First-principles data

La<sub>2</sub>Cd<sub>4</sub>Zn<sub>2</sub>GaSn [C222] was studied in PBEsol+D3(BJ) (remark: doubtful: it includes the strain energy of another functional's geometry), where its enthalpy of formation equals -0.28 eV per atom.

BiAtCl<sub>2</sub> [C2/m] was studied in r²SCAN+rVV10, where its enthalpy of formation equals -0.91 eV per atom.

Within DFT-r2SCAN, alpha-PbO2-type ZnF<sub>2</sub> is found to have an enthalpy of formation of -2.59 eV per atom. In experiments on ZnF2 (P42/mnm), the formation enthalpy is -764.4 kJ/mol (298 K, fluorine bomb calorimetry).

Within DFT-r2SCAN, Sr2AuGa3 [P-6m2] is found to have an enthalpy of formation of -0.64 eV per atom.

Ca<sub>3</sub>HfRh<sub>8</sub> [P3m1] was studied in DFT-r2SCAN, where its enthalpy of formation equals -0.48 eV per atom.

TaMoInC [P-3m1] was studied in SCAN, where its enthalpy of formation equals -0.22 eV per atom.

A sheet of ZrW<sub>2</sub>O<sub>8</sub> [P-3m1] (1 layer) was studied in DFT (LDA) (remark: doubtful: it includes the strain energy of another functional's geometry), where its enthalpy of formation equals -2.64 eV per atom.

InAl<sub>3</sub>P<sub>4</sub> [P-43m] was studied in r²SCAN+rVV10, where its enthalpy of formation equals -0.62 eV per atom.